Simulation summary

Calculations on the (21-34) surface of Gd₃ScO₆ [R-3] (GdO-terminated, with GdO and O beneath, from the bulk band edges) with HSE yield a surface electron affinity of 0.1 eV.

With r2SCAN shifted to the HSE06 gap, we obtain for CsRbCl₂F₂ [I4mm] a refractive index at 589 nm (across c) of 1.49 and a refractive index at 589 nm (along c) of 2.06.

With r²SCAN, we obtain for PtSi₃ [R-3m] a density of 6.46 g/cm³, an energy above competing phases of 53 meV/atom, a cohesive energy of 5.21 eV/atom and a states at Fermi level of 0.24 per eV per atom.

Calculations on a Rh monovacancy in RhPSe [P2₁3] with r2SCAN with HSE06 band edges (remark: further charges may be stable) yield a unpaired electrons (charge +3) of 0.00, a unpaired electrons (charge +2) of 1, a unpaired electrons (charge +1) of 2, a unpaired electrons (charge -2) of 1 and a unpaired electrons (charge -3) of 0.00.

Calculations on Lu₅In₄ [P6₃/mcm] with r2SCAN+rVV10 yield a formation energy of -0.5 eV/atom.

Calculations on W substituting for Zr in Co2ZrSi2 [I4/mmm] (1 in 5) with optB88-vdW (remark: doubtful: it includes the strain energy of another functional's geometry) yield a substitution energy of 3.3 eV.

With r²SCAN, we obtain for Ca3Ga3Al [C2/m] a bulk modulus of 47 GPa.

Calculations on valence-band holes in PtGe₂Te₂Se₂ [C2/m] with r2SCAN with spin–orbit coupling (remark: The undoped crystal's own electrons and holes change the coefficient by 10 μV/K or more up to 10¹⁸ per cm³ at 300 K, up to 10¹⁹ at 600 K and up to 10²⁰ at 900 K, and the second set's often at heavier doping and lower temperature too. Those values, of which some even have their sign reversed, hang on the gap, and on giving electrons and holes the same relaxation time. r2SCAN usually makes a gap too narrow. HSE06 gives these bands a gap of 0.40 eV) yield a highest power factor over relaxation time (300 K) of 12 ×10¹⁰ W/(m K² s), a highest power factor over relaxation time (600 K) of 29 ×10¹⁰ W/(m K² s) and a highest power factor over relaxation time (900 K) of 44 ×10¹⁰ W/(m K² s).

With r²SCAN, we obtain for SrGaSbO [P6₃mc] a rms displacement along one axis at 0 K (Sr) of 0.043 Å, a rms displacement along one axis at 0 K (Ga) of 0.043 Å, a rms displacement along one axis at 0 K (Sb) of 0.038 Å and a rms displacement along one axis at 0 K (O) of 0.061 Å.

With GGA-PBEsol, we obtain for Ca₃S₂Se [Immm] (remark: without LO-TO splitting) a highest zone-center phonon frequency of 244 cm-1.

Calculations on SrLa₂In₃ [P4/mmm] with r²SCAN yield a nearest neighbours (La–In) of 3.40 Å and a nearest neighbours (Sr–In) of 3.52 Å.

With r2SCAN+rVV10, we obtain for the (10-13) surface of LiMg₆CoTa₄O₁₈ [P3] (spin polarization neglected) (remark: perhaps lowered by a distortion) a surface energy of 1.8 J/m2.

Calculations on electrons in ZnScGaO4 [R3m] with r2SCAN with spin–orbit coupling yield a highest power factor over relaxation time (300 K) of 2.5 ×10¹⁰ W/(m K² s), a highest power factor over relaxation time (600 K) of 6.7 ×10¹⁰ W/(m K² s) and a highest power factor over relaxation time (900 K) of 12 ×10¹⁰ W/(m K² s).

Calculations on VPd₂Pt₈ [C2/m] with r²SCAN yield a resistivity times mean free path along worst axis of 14.0 ×10⁻¹⁶ Ω m² and a spin polarisation of current of 3 %.

Calculations on KTlGeSe3 [C2/m] with r2SCAN+rVV10 yield an electron mass (along b) of 0.57 m_e, an electron mass (at 10° from [10−1]) of 1.2 m_e and an electron mass (at 10° from [101]) of 2.6 m_e.

With r²SCAN, we obtain for the (111) surface of LiAuSb [F-43m] (Au-terminated, with Sb beneath and, on the other side, Li-terminated, with Sb beneath) a mean surface energy of 0.38 J/m² and a mean tensile surface stress averaged over directions of -1.4 N/m.

With r²SCAN, we obtain for Al₃Zr/a-ZrO₂ (remark: a learned potential made the glass; this method failed a lab check: effective work function on HfO₂) an effective work function of 3.732 eV.

With WC, we obtain for the (100) surface of LaYBC₂ [I4mm] (9.4 Å thick film) (remark: doubtful: the cell's symmetry or starting geometry may have kept it from a lower structure) a work function of 3.0 eV.

Calculations on Eu(SCN)2 [C2/c] with r²SCAN yield a shear modulus of 17.4 GPa, a Young's modulus of 43.6 GPa, a Poisson ratio of 0.25, a density of 3.45 g/cm³, a hydrostatic bulk modulus of 27.0 GPa and a universal anisotropy index of 0.92.

With r²SCAN, we obtain for PrPd₂Si₂ [I4/mmm] a permittivity at 633 nm (ε1) of -4.0 and a permittivity at 633 nm (ε2) of 8.9.

Calculations on La₂Co₂Ga [R-3m] with GGA-PBEsol yield a density of states within about 0.2 eV of the Fermi level of 1.275 states/eV per atom, an elastic constant C11 of 51.21 GPa, an elastic constant C12 of 17.24 GPa, an elastic constant C13 of 5.82 GPa, an elastic constant C33 of 24.74 GPa and an elastic constant C44 of -9.06 GPa.

With GGA-PBEsol, we obtain for ZnHg4Se2Te3 [C2/m] a density of states within about 0.2 eV of the Fermi level of 0.479 states/eV per atom.

With r²SCAN, we obtain for Y₂ZnPtO₆ [P2₁/c] an electrons per atom (filled shells, O 2p) of 5.0 and a band centre from the valence band top (filled shells, O 2p) of -3.25 eV.

Calculations on Na2SrBe2F8 [R-3m] with r²SCAN yield an electrons per atom (filled shells, F 2p) of 5.7 and a band centre from the valence band top (filled shells, F 2p) of -1.34 eV.

Calculations on Fe on Ta's site in B-Ta2O5 [C2/c] (in the growth that favours it most) with r2SCAN with HSE06 band edges yield a formation energy with Fermi level at valence band top (charge +1) of 1.84 eV, a formation energy with Fermi level at valence band top (charge 0) of 2.75 eV, a formation energy with Fermi level at valence band top (charge -1) of 4.37 eV, a formation energy with Fermi level at valence band top (charge -2) of 5.99 eV and a formation energy with Fermi level at valence band top (charge -3) of 9.81 eV.

With rVV10, we obtain for an isolated sheet of BiTe₂ [C2/m] (1L) a calculated smallest direct gap of 0.891 eV.

Calculations on the Al-C pair (Al_Ga–C_O) in monoclinic Ga₂O₃ with r²SCAN yield a transition level above valence band (0/-1) of 2.69 eV and a transition level above valence band (-1/-2) of 3.18 eV.

Calculations on Zr2Ru5GeSi2 [P4/mbm] with r²SCAN yield a mean interband ε2 from 800 to 2500 nm of 15.

In experiments on Mo (bcc, Im-3m), the density is 10.2 g/cm³ (298 K). Calculations on A15 Mo with r²SCAN yield a density of 9.992 g/cm³, a mean distance to the nearest neighbour of 2.591 Å, a lattice constant a of 5.034 Å and a mean distance from the Mo site to its first shell of neighbours of 2.900 Å.

Experiment gives V5O9 (P-1) a band gap of 0.2 eV. Calculations on Magnéli phase V₅O₉ [P-1] with HSE06+D3 yield a calculated band gap of 1.4 eV.

With r²SCAN, we obtain for CaAl₁₁ [I4₁/amd] a permittivity at 633 nm (ε1) of -41 and a permittivity at 633 nm (ε2) of 24.

Calculations on half-Heusler TaRhSn with r²SCAN (remark: signs depend on the cell's orientation) yield a piezoelectric strain coefficient (d14) of -8.5 pC/N.